Ca$_2$PtSi$_2$ (#12), u: 0.5, j: 0.1, double counting: fixed, bands: r2scan, kelvin: 600 by r²SCAN+DMFT at 600 K with U = 0.5 eV, J = 0.1 eV and a fixed double counting → relative DMFT spectral weight of the magnetic ions at the poorer gap edge (taken as 0 for no gap or a gap set by a wide band) 0.00 %
ZrMn$_6$Ge$_6$ (#191), j: 0.91, double counting: fixed, bands: r2scan, kelvin: 600 by r²SCAN+DMFT at 600 K with J = 0.91 eV and a fixed double counting → relative DMFT spectral weight of the magnetic ions at the poorer gap edge (taken as 0 for no gap or a gap set by a wide band) 0.00 %
ZrMo3N4 (Pm-3m), u: 3.5, j: 0.49, double counting: following, bands: pbesol, kelvin: 600 by PBEsol+DMFT at 600 K with U = 3.5 eV and J = 0.49 eV → relative DMFT spectral weight of the magnetic ions at the poorer gap edge (taken as 0 for no gap or a gap set by a wide band) 0.00 %
CaFeO$_3$ (#62), double counting: following, kelvin: 600 by PBEsol+DMFT at 600 K → relative DMFT spectral weight of the magnetic ions at the poorer gap edge (taken as 0 for no gap or a gap set by a wide band) 14 %
LaMn$_2$Si$_2$ (#139), double counting: fixed, kelvin: 600 by r²SCAN+DMFT at 600 K with a fixed double counting → relative DMFT spectral weight of the magnetic ions at the poorer gap edge (taken as 0 for no gap or a gap set by a wide band) 0.00 %
Ta$_2$NbC$_3$ (#71) by r²SCAN+DMFT at 600 K with a fixed double counting → relative DMFT spectral weight of the magnetic ions at the poorer gap edge (taken as 0 for no gap or a gap set by a wide band) 0.00 %
V$_2$Mn$_3$Ge (#164), double counting: fixed, bands: r2scan, kelvin: 600 by r²SCAN+DMFT at 600 K with a fixed double counting → relative DMFT spectral weight of the magnetic ions at the poorer gap edge (taken as 0 for no gap or a gap set by a wide band) 0.00 %, average long-lived magnetic moment of the Mn atoms from DMFT 0.50 μ_B
Tb6CrSbTe (P-6), double counting: fixed, bands: r2scan, kelvin: 600 by r²SCAN+DMFT at 600 K with a fixed double counting (remark: 4f levels left out) → relative DMFT spectral weight of the magnetic ions at the poorer gap edge (taken as 0 for no gap or a gap set by a wide band) 0.00 %
LaMnCo$_8$Si$_4$ (#140), double counting: fixed, bands: pbesol, kelvin: 600 by PBEsol+DMFT at 600 K with a fixed double counting → relative DMFT spectral weight of the magnetic ions at the poorer gap edge (taken as 0 for no gap or a gap set by a wide band) 0.00 %
Ti3V2Ge3 (P63/mcm), double counting: fixed, kelvin: 600 by r²SCAN+DMFT at 600 K with a fixed double counting → relative DMFT spectral weight of the magnetic ions at the poorer gap edge (taken as 0 for no gap or a gap set by a wide band) 0.00 %
V$_7$CrGa$_4$N$_4$ (#6) by PBEsol+DMFT at 600 K → relative DMFT spectral weight of the magnetic ions at the poorer gap edge (taken as 0 for no gap or a gap set by a wide band) 0.00 %
MnIrSi (Pnma) by r²SCAN+DMFT at 600 K with a fixed double counting → relative DMFT spectral weight of the magnetic ions at the poorer gap edge (taken as 0 for no gap or a gap set by a wide band) 0.00 %, average long-lived magnetic moment of the Mn atoms from DMFT 3.27 μ_B
Ca$_3$LaCo$_4$N$_4$ (#111), double counting: fixed, bands: r2scan, kelvin: 600 by r²SCAN+DMFT at 600 K with a fixed double counting → relative DMFT spectral weight of the magnetic ions at the poorer gap edge (taken as 0 for no gap or a gap set by a wide band) 0.00 %
monoclinic Ba$_2$CoSi$_2$O$_7$, double counting: following, bands: pbesol, kelvin: 300 by PBEsol+DMFT at 300 K → relative DMFT spectral weight of the magnetic ions at the poorer gap edge (taken as 0 for no gap or a gap set by a wide band) 78 %
TiVO$_3$ (#161), j: 0.2, double counting: fixed, kelvin: 600 by r²SCAN+DMFT at 600 K with J = 0.2 eV and a fixed double counting → relative DMFT spectral weight of the magnetic ions at the poorer gap edge (taken as 0 for no gap or a gap set by a wide band) 0.00 %
MnNiSi$_2$ (#4), double counting: fixed, kelvin: 600 by r²SCAN+DMFT at 600 K with a fixed double counting → relative DMFT spectral weight of the magnetic ions at the poorer gap edge (taken as 0 for no gap or a gap set by a wide band) 0.00 %
Mn2Al (I4/mmm) by PBEsol+DMFT at 600 K with a fixed double counting → relative DMFT spectral weight of the magnetic ions at the poorer gap edge (taken as 0 for no gap or a gap set by a wide band) 0.00 %
Fe$_4$GeSi (#156), double counting: fixed, bands: pbesol, kelvin: 600 by PBEsol+DMFT at 600 K with a fixed double counting → relative DMFT spectral weight of the magnetic ions at the poorer gap edge (taken as 0 for no gap or a gap set by a wide band) 0.00 %
Ti$_3$Mo (#225), double counting: fixed, bands: r2scan, kelvin: 600 by r²SCAN+DMFT at 600 K with a fixed double counting → relative DMFT spectral weight of the magnetic ions at the poorer gap edge (taken as 0 for no gap or a gap set by a wide band) 0.00 %
Hf$_6$NiGa$_2$ (#189) by r²SCAN+DMFT at 600 K with a fixed double counting → relative DMFT spectral weight of the magnetic ions at the poorer gap edge (taken as 0 for no gap or a gap set by a wide band) 0.00 %
Ni$_3$Pd$_5$Ag (#107), double counting: fixed, bands: pbesol, kelvin: 600 by PBEsol+DMFT at 600 K with a fixed double counting → relative DMFT spectral weight of the magnetic ions at the poorer gap edge (taken as 0 for no gap or a gap set by a wide band) 0.00 %
GaV$_3$Mo$_{16}$S$_{32}$ (#215), double counting: fixed, bands: r2scan, kelvin: 600 by r²SCAN+DMFT at 600 K with a fixed double counting → relative DMFT spectral weight of the magnetic ions at the poorer gap edge (taken as 0 for no gap or a gap set by a wide band) 0.00 %
SrRu$_4$O$_{12}$ (#204), double counting: following, bands: pbesol, kelvin: 600 by PBEsol+DMFT at 600 K → relative DMFT spectral weight of the magnetic ions at the poorer gap edge (taken as 0 for no gap or a gap set by a wide band) 0.00 %